Computed values

Q: What does DFT-PBEsol give for cubic MoSe3 in #221?
A: The unit cell volume is 116.5 Å³ and the number of formula units Z is 1.

Q: What does MS2 give for D022 TaPd3?
A: The cell volume V is 119.5 Å³ and the number of formula units Z is 2.

Q: What does HISS give for orthorhombic Pt3PdNi2Si6 in #25?
A: The conventional cell volume (12 atoms) is 157.9 Å³.

Q: What does PET-OMat-S+D3(BJ) (machine-learned potential) give for orthorhombic SiS2?
A: The unit-cell volume (Z = 4) is 285.4 Å³ and the volume per atom is 23.79 Å³.

Task: estimate the hybrid DFT (HSE06) result for K2MgCoH6 in P-3m1.
Answer: cell volume 142.7 Å³ and number of atoms in the cell 10

Q: What does DFT (r2SCAN) give for rhombohedral V3C2 in #167?
A: The unit cell volume (hexagonal axes, 30 atoms) is 305.0 Å³.

Q: What does PET-OMat-S (machine-learned potential) give for orthorhombic TaSi in #65?
A: The unit-cell volume is 63.41 Å³ and the number of formula units Z is 2.

Task: estimate the DFT (r2SCAN) result for TaNb2W8 in C2/m.
Answer: unit cell volume 360.1 Å³ and number of formula units Z 2

Q: What does DFT (r2SCAN) give for tetragonal NiMgZn5 in #123?
A: The conventional cell volume (Z = 1) is 105.9 Å³.

Q: What does DFT (r2SCAN) give for CsBaSb in P-43m?
A: The unit-cell volume is 606.8 Å³ and the number of atoms in the cell is 12.

Task: estimate the SevenNet-l3i5 (machine-learned potential) result for YHfTaO6 in P-31c.
Answer: conventional cell volume (Z = 2) 242.2 Å³

Task: estimate the HSE12s result for tetragonal CoPdNi2N in #123.
Answer: unit cell volume 58.11 Å³ and number of formula units Z 1